Calculations on a (010) film of Co2Ge3 (about 10 Å thick, with Al for the outermost Ge) with HSE06 yield a work function of 4.5 eV.
With r2SCAN+rVV10, we obtain for Cd2GeSe4 (I-42m) an electron mass (in the ab plane) of 0.17 m_e and an electron mass (along c) of 0.30 m_e.
With r²SCAN, we obtain for Ag₂Au₅Cu₂ (C2/m) a states at Fermi level with spin-orbit coupling of 0.27 per eV per atom.
Calculations on In₃Zr₂ (P4/m) with r²SCAN yield a plasma frequency of 3.49 eV, a rms Fermi velocity of 4.58 ×10⁵ m/s, a resistivity times mean free path of 19.7 ×10⁻¹⁶ Ω m², a lowest plasma frequency of 2.80 eV, a highest plasma frequency of 3.78 eV and a resistivity times mean free path along best axis of 17.8 ×10⁻¹⁶ Ω m².
With HSE06, we obtain for Cu substituting for Ir in TaIrNiZn (I-4m2) (1 in 8) a density of states within about 0.4 eV of the Fermi level of 0.272 states/eV per atom.
Calculations on Bi₃GaO₁₁Sb₂ (Pc) with r²SCAN yield an electron density of states mass of 3.8 m_e, an effective density of conduction states at 300 K of 1.9e+20 per cm³, a distance to the next conduction band of 0.00 eV, a hole mass of 7.1 m_e, a hole density of states mass of 9.2 m_e and an effective density of valence states at 300 K of 7e+20 per cm³.
With r²SCAN, we obtain for In₅NiPdSr (Imm2) a field gradient Vzz (Sr) of 4.44 ×10²¹ V/m², a field gradient's asymmetry (Sr) of 0.01, a quadrupole coupling size (Sr) of 32.7 MHz, a highest NQR line (Sr) of 5.46 MHz, a field gradient Vzz (Ni) of -0.64 ×10²¹ V/m² and a field gradient's asymmetry (Ni) of 0.78.
Calculations on silver hexafluoroarsenate (AgAsF₆) (Fm-3m) with r²SCAN yield a r2SCAN gap without the coupling of 2.60 eV.
With r2SCAN+D4, we obtain for S₃Se₁₁V₆W (R3) (remark: the magnetic order is undecided) a largest atomic moment of 0.96 μB, a magnetisation of 0.00 T and a lead of parallel spins over the best other order of -1 meV per magnetic atom.
With r2SCAN+rVV10, we obtain for P63/mmc Ti(0001) on Pm-3m Ca3BiN(100), fit 2 a shortest distance across of 1.89 Å and an interface dipole of 2.87 eV.
With r2SCAN+rVV10, we obtain for AuCl₆Np (P-1) an energy above hull of 77 meV/atom, a cohesive energy of 3.52 eV/atom, a density of 4.90 g/cm³ and a formation energy with spin-orbit coupling of -1.450 eV/atom.
Calculations on Cu₂Fe₃O₂₄P₆Sn (P1) with r2SCAN+U yield a field gradient Vzz (Sn) of 2.75 ×10²¹ V/m² and a field gradient's asymmetry (Sn) of 0.93.
With r2SCAN+rVV10, we obtain for sodium bromide (110) [Fm-3m] on top of silver gallium sulfide (101) [I-42d], fit 2 a work of separation of 0.497 J/m², a shortest distance across of 2.55 Å and an interface dipole of -1.45 eV.
With r2SCAN with spin–orbit coupling, we obtain for Ag₂Cu₂S₄Ti (I-42m) a undoped carriers of each sign (900 K) of 2e+16 per cm³.
Calculations on Cd₂InPS₂ (Cmc2₁) (temperature: 300) with Boltzmann equation in PET-MAD, on a structure that the potential relaxed and DFT didn't yield a share of the lattice thermal conductivity that is tunnelling between modes at 300 K by the Boltzmann equation in a learned potential of 1.00 %, a share of the heat-carrying phonons' scattering that is by four-phonon collisions at 300 K by the Boltzmann equation in a learned potential of 25.0 %, a free path beyond which half of the heat is carried at 300 K by the Boltzmann equation in a learned potential of 185.1 nm, a lattice thermal conductivity along a at 300 K by the Boltzmann equation in a learned potential of 8.69 W/(m K), a lattice thermal conductivity along b at 300 K by the Boltzmann equation in a learned potential of 10.89 W/(m K) and a lattice thermal conductivity along c at 300 K by the Boltzmann equation in a learned potential of 12.45 W/(m K).
With SevenNet-0 (machine-learned potential), we obtain for SrLa2ZrO6 (R3) a shear modulus (Hill average) of 41.11 GPa, a Young's modulus (Hill average) of 108.0 GPa, an elastic constant C11 of 188.3 GPa, an elastic constant C12 of 101.4 GPa, an elastic constant C13 of 60.81 GPa and an elastic constant C33 of 106.0 GPa.